[r²SCAN shifted to the HSE06 gap] Sr₂CuO₂F in R3̄m: RI at 589 nm (polarization ⊥ c) = 1.85, index of refraction for c-polarized light (589 nm) = 1.76
[r²SCAN] Au3Cu in Imm2: density of states within about 0.2 eV of the Fermi energy = 0.231 states/eV per atom, Fermi velocity averaged over the Fermi surface = 11.58 10⁵ m/s, relative energy E_rel (reference: Pmmn structure) = 13.63 meV/atom
[r²SCAN] Sc2NiRu3 in R-3m: Ni–Ru nearest-neighbor distance = 2.54 Å, Sc–Ru nearest-neighbor distance = 2.97 Å
[TM] Mg₃RhPt₂ in P3̄m1, cadmium substituting for magnesium (CdMg) (next to 4 Pt and 4 Rh), 1 of 24 replaced (remark: doubtful: it includes the strain energy of another functional's geometry): substitutional energy = 0.83 eV
[r²SCAN] MgAg₅Zn₂ in I4/mmm (remark: elastically unstable): density = 8.71 g/cm3
[r²SCAN] V₂IrN in R3̄m, 193Ir Mössbauer spectrum: chemical isomer shift of Ir relative to iridium metal = 0.53 mm/s
[r²SCAN] MgNb₈O₁₄ in Pbam: density = 6.05 g/cm3, energy above the lowest-energy combination of other phases = 88 meV/atom, E_coh per atom = 6.64 eV per atom
[r²SCAN+rVV10] Y₅Sb₂Te₂ in Cmce: zz component of the Sb electric-field-gradient tensor in its principal axis system = -4.12 ×10²¹ V/m², EFG asymmetry parameter η at the Sb site = 0.16, unsigned quadrupole coupling constant (QCC) of Sb = 54.1 MHz, highest NQR transition frequency for Sb = 16.2 MHz, zz component of the Te electric-field-gradient tensor in its principal axis system = -2.84 ×10²¹ V/m², EFG asymmetry parameter η at the Te site = 0.74
[GGA-PBEsol] Ca₂AgCuAs₂ in P6̄m2: formation energy from the elements = -0.76 eV per atom
[HSE06+BSE] SrK₆F₈ in R3̄: ground-state direct-exciton binding energy = 1.525 eV, energy of the first bright exciton = 6.000 eV, refractive index at 589 nm including excitonic effects = 1.492
[HSE] C₇H₁₂ClO₆P in P1̄: computed minimum direct energy gap = 5.34 eV, computed band gap with SOC = 5.30 eV
[r²SCAN+rVV10] I4/mmm MoSi₂(110) on top of I4/mmm BaO₂(001) (remark: this method failed a lab check: work of separation): ideal work of separation (W_sep) = 1.19 J/m²